Calculated properties

* AlGa₃PAs₃ (R3m, rhombohedral), 2 GPa: PBEsol lowest zone-centre optic mode frequency (negative when imaginary) 48.71 1/cm
* NiPt₂W₃ (P4/mmm, tetragonal): PET-OMat-S (machine-learned potential) lowest zone-centre optic mode frequency (negative when imaginary) 73.29 1/cm
* Li₄HF₃ (Pm-3m, cubic), shear strain of +0.75% between the [110] and [001] directions: r²SCAN lowest zone-centre optic mode frequency (negative when imaginary) 246.1 1/cm, average high-frequency dielectric constant 2.226, static refractive index n(0) averaged over directions 1.492
* In₂Cu₃Ge (P6/mmm, hexagonal): MACE-MPA-0 (machine-learned potential) lowest zone-centre optic mode frequency (negative when imaginary) 43.06 1/cm
* ZnHgBe₂Se₄ (Cm, monoclinic), shear strain of +1.8% between the [100] and [010] directions: PBEsol lowest zone-centre optic mode frequency (negative when imaginary) 27.59 1/cm
* CdHgMgS₃ (Imm2, orthorhombic): PBEsol lowest zone-centre optic mode frequency (negative when imaginary) 34.75 1/cm
* open-framework Si (Si24), shear strain of +1.12% between the [010] and [001] directions: HSE06 lowest zone-centre optic mode frequency (negative when imaginary) 61.19 1/cm
* GaInAsP (P-4m2, tetragonal), +0.75% axial strain in the [001] direction: HSE06 lowest zone-centre optic mode frequency (negative when imaginary) 54.38 1/cm
* Ni₄RhFe (Amm2, orthorhombic): MACE-MPA-0 (machine-learned potential) lowest zone-centre optic mode frequency (negative when imaginary) 132.8 1/cm
* Sn₂Zn₂SrLa (P-3m1, trigonal): PET-OMat-S (machine-learned potential) lowest zone-centre optic mode frequency (negative when imaginary) 59.60 1/cm
* AgCa₄ (I4/m, tetragonal): PET-OMAD-S (machine-learned potential) lowest zone-centre optic mode frequency (negative when imaginary) 79.78 1/cm
* Ga₂AlInTeSe₃ (Cm, monoclinic), (100)-plane biaxial strain: +1.6%: r²SCAN+D3(BJ) lowest zone-centre optic mode frequency (negative when imaginary) 48.81 1/cm
* AlZrSe (P4/nmm, tetragonal): PBEsol lowest zone-centre optic mode frequency (negative when imaginary) 95.83 1/cm
* VF₅ (Cc, monoclinic), 0.5 GPa: rVV10 lowest zone-centre optic mode frequency (negative when imaginary) 12.13 1/cm
* Au₉Pd₂Li (P-3m1, trigonal): PBEsol lowest zone-centre optic mode frequency (negative when imaginary) 51.96 1/cm
* Hf2SnTe3H6 (Cm): PBEsol lowest zone-centre optic mode frequency (negative when imaginary) 41.72 1/cm